Calculated properties

Ni2InSeS2 (Cc) | r2SCAN meta-GGA | formation energy: -0.47 eV/atom
K2Ca2PAs (P4mm), S substituting for As, 1 in 4 | HSE06 hybrid DFT (remark: doubtful: it includes the strain energy of another functional's geometry) | substitution energy: -0.35 eV
C7H6ClNO (P2_1/c) | r²SCAN+rVV10 | mean electron effective mass: 11.00 m_e
C20H24N8O6S6 (P-1) | r²SCAN+rVV10 | mean Bader charge (C): 0.13 e | mean Bader charge (H): 0.30 e | mean Bader charge (O): -1.41 e | mean Bader charge (N): -1.13 e | mean Bader charge (S): 1.30 e